r2SCAN+U shifted to the HSE06 gap gives Sr2Pb2CuFeO6 (Pnc2) an a-axis refractive index at 589 nm of 2.66, an index of refraction along b at a wavelength of 589 nm of 2.50 and a refractive index for 589 nm light polarised parallel to the c-axis of 2.53.
EAM (force field) predicts that rhombohedral Ta2Co3Ni (R-3m) has a bulk modulus K of 187 GPa.
r2SCAN predicts that YMgRh (P-62m) has an average Bader charge of Y of 1.57 e, an average Bader charge of Mg of 1.40 e and an average Bader charge of Rh of -2.97 e.
r2SCAN predicts that Ca4IrAg (C2/c) has a calcium 3d density of states at the Fermi energy per eV per calcium atom of 0.38, an iridium 5d density of states at the Fermi energy per eV per iridium atom of 0.18 and a silver 4d density of states at the Fermi energy per eV per silver atom of 0.022.
SevenNet-l3i5 (machine-learned potential) gives tetragonal Fe2Ni3Au (P4/mmm) a formation energy from the elements of -0.01 eV atom⁻¹.
r2SCAN with HSE06 band edges gives Sn on Zn's site in Zn2SnO4 (P4122) (site 4a at 0 0.22 0, in the growth that favours it most) (remark: further charges may be stable) a formation energy at the VBM for charge state +2 of -4.97 eV and a formation energy at the VBM for charge state +1 of -1.82 eV.
r2SCAN gives monoclinic Ca5Ga4 (C2/m) an imaginary part of the interband dielectric function at 0.5 eV of 59, an imaginary part of the interband dielectric function at 0.75 eV of 30, an imaginary part of the interband dielectric function at 1 eV of 16, an imaginary part of the interband dielectric function at 1.25 eV of 20, an imaginary part of the interband dielectric function at 1.5 eV of 22 and an imaginary part of the interband dielectric function at 2 eV of 15.
r2SCAN predicts that hexagonal CaYPd4In2 (P-6m2) has a cell volume per atom of 20.4 Å3/atom.
HSE06 gives holes in SmB3O6 (C2/c) a (S²σ/τ)_max at room temperature of 10 ×10¹⁰ W/(m K² s), a (S²σ/τ)_max at T = 600 K of 24 ×10¹⁰ W/(m K² s) and a (S²σ/τ)_max at T = 900 K of 33 ×10¹⁰ W/(m K² s).
vdW-DF2 predicts that tetragonal CsRbSnI6 (P4/nmm) has a cell volume per atom of 48.0 Å3/atom.
r2SCAN and r2SCAN+rVV10 predicts that trigonal ordered InSe0.5S0.5 (P3m1) (remark: signs depend on the cell's orientation) has a lattice-mediated part of the Pockels coefficient r33 of 0.14 pm/V, a lattice-mediated part of the Pockels coefficient r51 of -4.43 pm/V, a lattice-mediated part of the Pockels coefficient r22 of -4.09 pm/V and a lattice-mediated part of the Pockels coefficient r13 of -0.57 pm/V.
r2SCAN gives monoclinic PbBi2F8 (C2/m) an average electron effective mass of 1.40 m_0.
r2SCAN predicts that the tetragonal Ti5Al2Sn (112) surface (I4/mmm) has a surface energy γ of 1.81 J/m².
r2SCAN on a learned potential's paths gives migration of the oxygen vacancy in tetragonal BaTiO3 (ion charge: -2, path: the easiest) an E_mig of 0.61 eV.
r2SCAN+rVV10 gives ZrPd2Cu (Pmmn) a formation energy from the elements of -0.62 eV atom⁻¹.
r2SCAN gives double perovskite La2MgMnO6 a G of 90 GPa and a modulus of elasticity in tension of 227 GPa.
r2SCAN+D3 predicts that α-MnS (Fm-3m) (remark: D3 may have made this false; in its own antiferromagnetic order) has a total magnetic moment per atom of 0.00 μ_B/atom.
r2SCAN with HSE06 band edges gives a Va_{Cd} center in chalcopyrite CdSiAs2 (growth conditions giving the lowest defect formation energy) (remark: further charges may be stable) a formation energy at the VBM for charge state +2 of 2.63 eV, a formation energy at the VBM for charge state -1 of 2.37 eV and a formation energy at the VBM for charge state -2 of 2.57 eV.
LDA predicts that monoclinic C4H7I2NTe2 (Cc) has a calculated band-gap energy of 1.73 eV.
PET-OMat-S (machine-learned potential) predicts that tetragonal MgTaN2 (I41/amd) has a lowest Γ-point phonon frequency excluding acoustic modes (imaginary reported as negative) of 111.4 cm^-1.
LDA predicts that hexagonal AgF (P63/mmc) (remark: doubtful: it relaxed to a cell whose proportions differ from the given one's by over 8%) has an electronic DOS in a window of about ±0.2 eV centered on the Fermi energy of 0.293 states/eV per atom and an average Fermi velocity of 1.488 10⁵ m/s.
r2SCAN+rVV10 predicts that amorphous Zr19.5Ba12.4Hf5.6O62.5 (remark: a learned potential made the glass) has an optical dielectric constant of 3.97 and a zero-frequency dielectric constant of 17.9.
r2SCAN+rVV10 gives the monoclinic Ba3Ge2N2 (001) surface (P21/m) (terminated by BaGe over BaGe and, on the other side, terminated by N over Ba) an average surface energy of 1.10 J/m² and an isotropic part of the mean tensile surface stress of -0.3 N/m.
HSE06 gives monoclinic CuScS2 (C2/m) an electronic part of the relative permittivity (εel) of 7.49, a RI of 2.74, an optical birefringence of 0.094, an optical reflectivity at photon energies below Eg of 0.216 and an αel of 11.9 Å³ per formula unit.